DFT results

* Tc₃HfCu₃CaO₁₂ (P2₁/m): r²SCAN+U, by a search for non-collinear orders net moment with spins free to turn 1.99 μB per formula unit